{"formula": "EuZn2", "sg": "Imma, No. 74", "xc": "r²SCAN", "magnetic moment [μB per atom]": 0.0}
{"formula": "NbIn3Sn", "sg": "R-3m, No. 166", "xc": "r2SCAN+rVV10", "magnetic moment [μB per atom]": 0.0}
{"formula": "Zr2VSSe5", "sg": "P3m1, No. 156", "xc": "MS2", "magnetic moment [μB per atom]": 0.1}
{"formula": "YMnIr2Al", "sg": "I-4m2, No. 119", "xc": "r²SCAN", "remark": "not the ground state", "magnetic moment [μB per atom]": 0.8}
{"formula": "trigonal IrTe2", "xc": "vdW-DF-cx", "magnetic moment [μB per atom]": 0.0}
{"formula": "Zr3GaC2", "sg": "P63/mmc, No. 194", "xc": "r²SCAN", "magnetic moment [μB per atom]": 0.0}
{"formula": "CaV3O8", "sg": "C2/m, No. 12", "xc": "r2SCAN+U", "magnetic moment [μB per atom]": 0.1}
{"formula": "Co5MnO12", "sg": "C2/m, No. 12", "xc": "r2SCAN+U+rVV10", "magnetic moment [μB per atom]": 0.0}